Simulation summary

Formula & Symmetry & Theory & Remark & Result \\
\hline
Mn4Fe8CoNi & C2 & DFT (PBEsol) & doubtful; another spin order may be lower & magnetic moment 6.02 μB per formula unit \\
ZrPt₆Ga & P4/mmm & r2SCAN meta-GGA & - & total spin moment 0.00 μB per formula unit \\
Zr5VAu2 & P-4m2 & DFT (PBEsol) & not the ground state & net moment 0.67 μB/formula unit \\
L12 MnPt3 & Pm-3m & r2SCAN+rVV10 & - & net moment per formula unit 4.63 μB \\
YCuSe₂ & Pnma & r2SCAN meta-GGA & - & magnetic moment per formula unit 0.00 μB \\
TiTaC & R-3m & r2SCAN meta-GGA & - & magnetic moment 0.00 μB/formula unit \\
MnInCr4Se8 & F-43m & r2SCAN meta-GGA & - & net magnetic moment 17.85 μB/formula unit \\
Co₂Mn₃O₈ & Pmn2₁ & r2SCAN+U & - & total magnetic moment per formula unit 3.00 μB \\
Y₂BiIn₃O₉ & P6₃cm & r2SCAN meta-GGA & - & net magnetic moment 0.00 μB/formula unit \\
Ba2Cu3Sn5 & Ibam & r2SCAN meta-GGA & - & magnetic moment 0.00 μB/formula unit \\
K₂(NO₃)(N₃) & Pmc2₁ & r2SCAN+rVV10 & - & magnetic moment 0.00 μB/formula unit \\
MoNi₄P & Pm & r2SCAN meta-GGA & - & magnetic moment 0.00 μB per formula unit \\
Ba₂Ag₃In & Cm & r2SCAN meta-GGA & - & total magnetic moment 0.00 μB/formula unit \\
Na2PtH2 & I4/mmm & r2SCAN meta-GGA & - & net magnetic moment 0.00 μB per formula unit \\
Y₄Cu₂Cd₃ & P2/m & r2SCAN meta-GGA & - & total magnetization per formula unit 0.00 Bohr magnetons \\
RbYZnTe₃ & Cmcm & HSE06 hybrid DFT & - & total spin moment 0.00 μB per formula unit \\
RbNbN2 & P41212 & DFT (PBE) & - & magnetic moment per formula unit 0.00 μB \\
BaIrPtO₆ & P312 & HSE06 hybrid DFT & other calculations of this phase find no net moment & total magnetization per formula unit 3.00 Bohr magnetons \\
Cr₅B₃ & I4/mcm & optB88-vdW & - & total spin moment per formula unit 0.00 μB \\
MgIn₂GeAsP₃ & Cm & HSE06 hybrid DFT & - & total magnetic moment per formula unit 0.00 μB \\
ZrTe₂ & P-3m1 & vdW-DF-cx & - & total spin moment 0.00 μB per formula unit \\
AlSb & F-43m & r2SCAN+rVV10 & - & net magnetic moment 0.00 μB/formula unit \\
AgB₂₆N₂₇ & Cm & r2SCAN+rVV10 & - & total magnetic moment 0.00 μB/formula unit \\
Ba3ReN3 & P63/m & r2SCAN+rVV10 & - & total magnetization per formula unit 0.00 Bohr magnetons \\
GdCo₂SiC & Cmcm & PBE+U & - & net moment per formula unit 0.00 μB \\
CsLiPb2 & R-3m & r2SCAN meta-GGA & - & magnetic moment 0.00 μB per formula unit \\
Cd2B2O5 & P-1 & r2SCAN meta-GGA & - & net moment per formula unit 0.00 μB \\
ZrVBi & I4/mmm & MGGAC & other calculations of this phase find no net moment & net moment per formula unit 0.75 μB \\
Li₂WO₄ & R-3 & PBE0 & - & total magnetization per formula unit 0.00 Bohr magnetons \\
ScZrNb4Cu3 & P4/nmm & r2SCAN meta-GGA & - & total magnetic moment 0.00 μB/formula unit \\
TiVGe & Pnma & DFT (PBE) & - & net moment per formula unit 0.00 μB \\
Cr₂SiO₄ & Fddd & DFT-LDA & it relaxed far from the starting structure; in its own antiferromagnetic order & total spin moment 0.00 μB/formula unit \\